Simulation summary

Ti3Co5 intermetallic (No. 65); r2SCAN meta-GGA; cell volume (Z = 2) 201.4 Å³; volume per atom 12.59 Å³
AlIn3Ga4Sb8 (Cm); PBE+D3(BJ); unit cell volume 1007 Å³; number of formula units Z 2
CdMgHg2STe3 (No. 25); GGA-PBE; unit-cell volume 263.9 Å³; number of atoms in the cell 8
LiSr2SiO4F (P21/m); r2SCAN meta-GGA; unit cell volume (18 atoms) 226.6 Å³
PaO(BO3) (No. 2); r2SCAN meta-GGA; cell volume V 540.4 Å³; number of atoms in the cell 36
PbCu4(AsO4)3 (P-1); r2SCAN meta-GGA; volume of the conventional unit cell 498.4 Å³; number of formula units Z 2
Y4ON3 (Pm-3m); r2SCAN+rVV10; cell volume V (Z = 1) 114.2 Å³
RbReN3Cl5 (No. 139); r2SCAN+rVV10; unit cell volume (40 atoms) 980.4 Å³; volume per atom 24.51 Å³
Sn3GeO4 (No. 13); MACE-MPA-0 (machine-learned potential); cell volume V (16 atoms) 285.2 Å³
Sr2Ni2Pd4Sn intermetallic (No. 5); HSE06 hybrid DFT; cell volume V 345.3 Å³; number of formula units Z 2
ZrTi3N4 (zirconium titanium nitride) (No. 139); GGA-PBEsol; unit-cell volume 321.1 Å³; number of atoms in the cell 32; volume per atom 10.03 Å³
SiGe5 (I-4m2); MACE-MPA-0 (machine-learned potential); volume of the unit cell 273.0 Å³; number of atoms in the cell 12; volume per atom 22.75 Å³
L12 CuPt3 (No. 221); PET-OMAD-S (machine-learned potential); unit cell volume (4 atoms) 56.61 Å³
CuPdNi2Ge2 (copper palladium nickel germanide) (No. 99); r2SCAN meta-GGA; cell volume V 80.25 Å³; number of formula units Z 1
double perovskite BYNO; PET-OMat-S (machine-learned potential); unit-cell volume (Z = 4) 624.4 Å³; volume per atom 15.61 Å³
CsInS2 (cesium indium sulfide) (No. 15); PET-MAD-S 1.6 (machine-learned potential); unit cell volume (Z = 4) 556.1 Å³
BaIn (Pm-3m); r2SCAN meta-GGA; unit cell volume (2 atoms) 77.57 Å³; volume per atom 38.79 Å³
indium (No. 166); GGA-PBE; conventional cell volume (hexagonal axes) 82.57 Å³; number of atoms in the cell 3; volume per atom 27.52 Å³
cervantite (antimony tetroxide); rVV10; conventional cell volume 328.1 Å³; number of atoms in the cell 24; volume per atom 13.67 Å³
CdZn3S3Se (No. 25); GGA-PBEsol; conventional cell volume 170.6 Å³; number of atoms in the cell 8; volume per atom 21.32 Å³
CaCu2Zn3 intermetallic (No. 191); GAM; volume of the unit cell (Z = 1) 106.5 Å³
MgAu2F8 (C2/m); r2SCAN+rVV10; cell volume 295.2 Å³; number of formula units Z 2
RbO3Cl (No. 160); GGA-PBEsol; unit cell volume (hexagonal axes) 259.0 Å³; number of formula units Z 3
Pb2TeS (No. 115); BLYP; cell volume (4 atoms) 179.7 Å³
MoWS4 (P-6m2); rev-vdW-DF2; cell volume V 107.5 Å³; number of atoms in the cell 6; volume per atom 17.91 Å³
HgLaTe2 (mercury lanthanum telluride) (No. 166); DFT-LDA; cell volume (hexagonal axes) 385.7 Å³; number of formula units Z 3
MgAg2Zn3 intermetallic (No. 12); r2SCAN meta-GGA; cell volume 380.6 Å³; number of formula units Z 4
MnFeP2S6 (No. 5); rev-vdW-DF2; volume of the unit cell 379.7 Å³; number of formula units Z 2; volume per atom 18.98 Å³
ZrGe2SiO8 (No. 35); r2SCAN meta-GGA; unit-cell volume (24 atoms) 235.1 Å³; volume per atom 9.794 Å³
ScFe2Al4 intermetallic (No. 139); revTPSS; cell volume V (Z = 2) 201.3 Å³; volume per atom 14.38 Å³
VNiCoGa intermetallic (No. 216); N12; unit cell volume (16 atoms) 186.0 Å³
CaAl2Si2-type BaMg2As2; PET-MAD-S 1.6 (machine-learned potential); cell volume 135.5 Å³; number of atoms in the cell 5